First-principles data

Crystal, Symmetry, System, Functional, Remark, Result, observed
antimony(III) sulfide (Sb2S3), -, isolated sheet, PBE+D3, -, conduction band minimum below the vacuum level 5.07 eV, -
LaBi2O4Cl, P4/mmm, -, DFT-PBEsol, -, "lowest q = 0 optical phonon frequency ν_opt (minus sign if imaginary) 51.91 cm⁻¹; direction-averaged lattice contribution to the thermal conductivity at 300 K 4.561 W/(m·K); κ_L (⊥ c, 300 K) 6.395 W/(m·K); c-axis lattice thermal conductivity at 300 K 0.894 W/(m·K); isotopically pure lattice thermal conductivity κ_pure at 300 K, averaged over x, y and z 4.576 W/(m·K)", -
F3 Li1 Pb1, Pm-3m, -, DFT-PBE, -, crystallographic density D_x 7.42 g cm⁻³; signed distance to the hull of all other phases (positive above) 66 meV per atom; cohesion energy 4.14 eV per atom, -
L12 LaPd3, -, -, DFT (LDA), doubtful: it includes the strain energy of another functional's geometry, ΔE_f -0.74 eV per atom, -
Ag1 W3, Pm-3m, -, DFT-PBEsol, -, atomic volume 15.6 Å³/atom, -
SrHg2, Imma, -, DFT (r2SCAN), -, crystallographic density D_x 9.54 g cm⁻³; signed distance to the hull of all other phases (positive above) -55 meV per atom; cohesion energy 1.47 eV per atom; density of states at the Fermi level 0.58 per eV per atom, -
NaHoTi2O6, Pmc21, -, DFT (r2SCAN), -, crystallographic density D_x 5.75 g cm⁻³; signed distance to the hull of all other phases (positive above) -27 meV per atom, -
La1 Mg3 Sb3, R3m, -, r2SCAN+rVV10, -, ΔE_f -0.77 eV per atom, -
ordered Hg0.5Zn0.5S, P4/mmm, -, PET-OMAD-S (machine-learned potential), -, atomic volume 18.2 Å³/atom, -
Cl6 Pb2 Sn1, Pnma, -, r2SCAN+rVV10, -, atomic volume 25.8 Å³/atom, -
F6 Mn1, P-1, -, r2SCAN+U+rVV10, -, ΔE_f -1.60 eV per atom, -
smithsonite (zinc carbonate), R-3c, -, DFT-PBEsol, -, K_0 131 GPa, bulk modulus 124 GPa